| formula | symmetry | functional | result |
|---|---|---|---|
| Cl3 Si1 | No. 148 | rev-vdW-DF2 | volume of the conventional unit cell (hexagonal axes) 681.2 Å³; number of atoms in the cell 24 |
| B6 Nb2 Ta1 | No. 166 | GGA-PBEsol | volume of the conventional unit cell (hexagonal axes, Z = 3) 245.0 Å³; volume per atom 9.074 Å³ |
| Al2 Ca1 Ge2 | No. 164 | r²SCAN | volume of the conventional unit cell 107.7 Å³; number of atoms in the cell 5 |
| Mo3CP2 | R32 | r²SCAN | volume of the conventional unit cell (hexagonal axes, Z = 3) 236.0 Å³ |
| Al2 N3 Sc1 | No. 36 | r²SCAN | volume of the conventional unit cell 276.2 Å³; number of atoms in the cell 24 |
| Ag1 Hg2 I1 Te2 | No. 44 | HSE06+D3 | volume of the conventional unit cell 403.2 Å³; number of atoms in the cell 12 |
| Ga3P2N | Cmc21 | GGA-PBEsol | volume of the conventional unit cell (24 atoms) 400.2 Å³ |
| Ca1 Na1 P1 | No. 129 | DFT-LDA | volume of the conventional unit cell (Z = 2) 159.8 Å³; volume per atom 26.63 Å³ |
| F2 O8 Sb2 Sn3 | No. 14 | HSE06+D3 | volume of the conventional unit cell (Z = 2) 393.0 Å³ |
| Al8 Pd4 Sr1 | No. 139 | r²SCAN | volume of the conventional unit cell 429.3 Å³; number of formula units Z 2 |
| As2 Bi1 P1 Se2 Te4 | No. 6 | r2SCAN+rVV10 | volume of the conventional unit cell (20 atoms) 563.7 Å³ |
| 2H-NbSe$_2$ | No. 194 | r2SCAN+rVV10 | volume of the conventional unit cell (Z = 2) 134.0 Å³; volume per atom 22.33 Å³ |
| K1 Li3 O4 Ti1 | No. 42 | r2SCANh | volume of the conventional unit cell (Z = 4) 435.6 Å³ |
| C2 Ta1 Ti1 | No. 25 | GGA-PBE | volume of the conventional unit cell (Z = 1) 44.98 Å³; volume per atom 11.25 Å³ |
| ZnBeTe2 | P-4m2 | r²SCAN | volume of the conventional unit cell 102.3 Å³; number of atoms in the cell 4 |
| B4 Os4 Pr1 | No. 86 | GGA-PBE | volume of the conventional unit cell 233.6 Å³; number of atoms in the cell 18; volume per atom 12.98 Å³ |